crystal & space group & theory & remark & alloy formation enthalpy from the Pc parent compounds Ag$_2$ZnSiO$_4$ and Ag$_2$ZnSiS$_4$ [meV/atom] \\
\hline
Ag$_2$ZnSiSO$_3$ & Pc & MACE-MPA-0+D3(BJ) (machine-learned potential) & doubtful: the cell and its end members may not have kept one structure & -2.257 \\